Calculated properties

## ScO in Fm-3m
r2SCAN results
interband ε2 (0.5 eV): 4.2
interband ε2 (0.75 eV): 3.6
interband ε2 (1 eV): 2.7
interband ε2 (1.25 eV): 2.1
interband ε2 (1.5 eV): 1.6
interband ε2 (2 eV): 1.1

## Sr(0001) [P6$_3$/mmc]/NdCd(110) [Pm$\bar{3}$m]
r²SCAN+rVV10 results
work of separation: 1.19 J/m²
shortest distance across: 3.47 Å
contact potential: -0.785 eV

## Na$_3$Pu$_2$SbSe$_6$ in C2/m, no. 12
r²SCAN+rVV10 shifted to the HSE06 gap results
electronic permittivity: 6.51
direct absorption at 589 nm: 0.00 per μm

## NbZn$_5$ in Cmmm, no. 65
r2SCAN results
interband ε2 (3 eV): 17
interband ε2 (5 eV): 14